Cu₂CsCl₃ (Cmcm)
functional: GGA-PBE
unit cell volume (Z = 4): 686.2 Å³
volume per atom: 28.59 Å³

YCoB₂O₆ (P2/c)
functional: r²SCAN+U
unit cell volume (Z = 2): 208.0 Å³

Co₂ZrSb (P6₃/mmc)
functional: HSE
unit cell volume (Z = 2): 121.6 Å³
volume per atom: 15.20 Å³

BaPtGe2 (R-3m)
functional: r²SCAN+rVV10
unit cell volume (hexagonal axes, 12 atoms): 280.7 Å³

Ga₂S₂Te (I4₁md)
functional: HSE
unit cell volume: 524.2 Å³
number of atoms in the cell: 20
volume per atom: 26.21 Å³

LiGe₂P₃ (Imm2)
functional: PET-OMat-S (machine-learned potential)
unit cell volume (12 atoms): 250.1 Å³

Mn₂LaSi₂ (I4/mmm)
functional: r²SCAN
unit cell volume: 185.2 Å³
number of formula units Z: 2

AgBa₃I₂ (C2/m)
functional: r²SCAN+rVV10
unit cell volume (Z = 4): 1016 Å³

Pr2Os3 (Immm)
functional: r²SCAN+rVV10
unit cell volume: 218.2 Å³
number of formula units Z: 2

Cu3AgGa4O8 (R-3m)
functional: PBE0+SOC
unit cell volume (hexagonal axes, Z = 3): 539.5 Å³

Pd₂Ni (Pnma)
functional: r²SCAN
unit cell volume: 165.4 Å³
number of formula units Z: 4

Mg₇Cs₄Ge₆Sb₁₀ (R3c)
functional: r²SCAN+rVV10
unit cell volume (hexagonal axes): 5085 Å³
number of formula units Z: 6
volume per atom: 31.39 Å³

CdZn4Se4S (Imm2)
functional: r²SCAN+rVV10
unit cell volume: 457.4 Å³
number of formula units Z: 2
volume per atom: 22.87 Å³

Al₃GaN₄ (P3m1)
functional: r²SCAN+rVV10
unit cell volume: 84.88 Å³
number of formula units Z: 1
volume per atom: 10.61 Å³

YScN₂ (Pmmm)
functional: PET-OMAD-S (machine-learned potential)
unit cell volume (12 atoms): 152.9 Å³

zinc-blende SiGe (F-43m)
functional: PET-MAD-S 1.6 (machine-learned potential)
unit cell volume: 171.2 Å³
number of formula units Z: 4
volume per atom: 21.40 Å³

Al₈GaScN₁₀ (C2/m)
functional: PET-OMat-S (machine-learned potential)
unit cell volume (40 atoms): 355.3 Å³

Al₃InP₂SbAs (Cm)
functional: GGA-PBEsol
unit cell volume (16 atoms): 387.2 Å³

Al₃RhLa₃Ge₂ (P-62m)
functional: PET-MAD-S 1.6 (machine-learned potential)
unit cell volume (9 atoms): 201.4 Å³

Cs2SnI6 (Fm-3m)
functional: WC
unit cell volume (36 atoms): 1470 Å³

Pt3Al (I4/mcm)
functional: HSE
unit cell volume: 234.1 Å³
number of formula units Z: 4

LiNaSe (F-43m)
functional: GGA-PBE
unit cell volume: 273.7 Å³
number of formula units Z: 4

Mn₆Mo₂CrSi₃ (C2/m)
functional: r²SCAN
unit cell volume: 275.8 Å³
number of formula units Z: 2

GaAlAu₂Zr₂ (P-4m2)
functional: MACE-MPA-0 (machine-learned potential)
unit cell volume: 126.7 Å³
number of atoms in the cell: 6
volume per atom: 21.12 Å³

CdAtIO₆ (P2₁2₁2₁)
functional: r²SCAN+D4
unit cell volume: 551.5 Å³
number of formula units Z: 4

PtLiCsSe₃ (C2/m)
functional: GGA-PBE
unit cell volume: 675.1 Å³
number of atoms in the cell: 24

rubidium germanium iodide (P2₁/m)
functional: GGA-PBEsol
unit cell volume (Z = 2): 403.4 Å³

MgGeSbAs (P1)
functional: MACE-MPA-0 (machine-learned potential)
unit cell volume (16 atoms): 460.7 Å³
volume per atom: 28.79 Å³

Mn₄Be₃As₂Te₄ (P-4m2)
functional: r²SCAN+rVV10
unit cell volume (Z = 1): 288.9 Å³

CoICl (Cc)
functional: r²SCAN+U+rVV10
unit cell volume: 367.8 Å³
number of atoms in the cell: 12

In₅N₃Sb₂ (R3m)
functional: GGA-PBEsol
unit cell volume (hexagonal axes, Z = 3): 623.3 Å³

Ag₃NiPt₂ (C2/m)
functional: EAM (force field)
unit cell volume: 178.8 Å³
number of formula units Z: 2